At the r2SCAN level, the neutral point defect V_O in rutile GeO2 (q = 0) (remark: this method missed its lab check) shows a ΔEf referenced to half a gas-phase O2 molecule of 5.04 eV.

According to r2SCAN, the point defect Ca_Ga in melt-quenched amorphous Ga2O3 (averaged over sites, Fermi level at the valence band maximum, referenced to fcc Ca and alpha-Ga) (remark: the same calculation in HSE06 failed its lab check; a learned potential made the glass) has a defect formation enthalpy in charge state 0 of 0.05 eV and a defect formation enthalpy in charge state -1 of 0.41 eV.

According to HSE06, the point defect Cl_O in melt-quenched amorphous ZnSnO3 (mean of the individual site values, EF at the valence band top, Δμ = 0 relative to the Cl2 and O2 molecules) (remark: this method failed its lab check; a learned potential made the glass) has a defect formation enthalpy in charge state +1 of -0.52 eV.

According to r2SCAN, Hf on Si's site in amorphous SiO2 (mean over sites, Fermi level at the valence band's top, against hcp Hf and Si) (remark: the same calculation in HSE06 failed its lab check; a learned potential made the glass) has a defect formation enthalpy in charge state 0 of -0.85 eV and a defect formation enthalpy in charge state -1 of 5.59 eV.

At the r2SCAN level, the point defect Ta_Hf in melt-quenched amorphous La2Hf2O7 (site average, Fermi energy at the valence-band edge, relative to body-centred cubic tantalum and hexagonal close-packed hafnium) (remark: the same calculation in HSE06 failed its lab check; a learned potential made the glass) shows a defect formation enthalpy in charge state +1 of -0.61 eV, a defect formation enthalpy in charge state 0 of 3.02 eV and a defect formation enthalpy in charge state -1 of 6.67 eV.